Calculations on Zr2Zn3In (space group No. 25) with PBEsol yield a conventional cell volume (Z = 1) of 107.0 Å³.

Calculations on YCl3 (yttrium chloride) (space group No. 59) with SevenNet-l3i5 (machine-learned potential) yield a conventional cell volume of 267.5 Å³ and a number of atoms in the cell of 8.

With r2SCAN, we obtain for HfPtGe (space group No. 62) a conventional cell volume of 201.5 Å³ and a number of formula units Z of 4.

With PET-OMat-S (machine-learned potential), we obtain for open-framework Si (Si24) (space group Cmcm) a conventional cell volume of 528.3 Å³ and a number of atoms in the cell of 24.

With MACE-MPA-0 (machine-learned potential), we obtain for InGa3O6 (space group No. 146) a conventional cell volume (hexagonal axes) of 322.0 Å³, a number of formula units Z of 3 and a volume per atom of 10.73 Å³.

Calculations on Na2Zn3Te4 (space group No. 215) with WC yield a conventional cell volume of 266.6 Å³ and a number of formula units Z of 1.

Calculations on Zr8FeRh3 (space group No. 21) with r2SCAN yield a conventional cell volume (Z = 2) of 472.6 Å³.

Calculations on RuCo6Ni2 (space group No. 71) with r2SCAN (remark: doubtful: two programs disagree under PBEsol) yield a conventional cell volume (Z = 2) of 200.6 Å³.

With r2SCAN, we obtain for Fe6Sn23 (space group No. 225) a conventional cell volume of 2673 Å³ and a number of formula units Z of 4.

Calculations on YScO3 (space group Pmn21) with r2SCAN yield a conventional cell volume of 233.1 Å³ and a number of formula units Z of 4.

Calculations on C12H6Te6 (space group No. 15) with r²SCAN+D3(BJ) yield a conventional cell volume of 1703 Å³ and a number of formula units Z of 4.

With r2SCAN, we obtain for Cu4In3Bi (space group No. 8) a conventional cell volume of 306.1 Å³ and a number of atoms in the cell of 16.